Heusler Ni2VSn in Fm-3m | OFR2 | μ_spin(V) 1.20 μ_B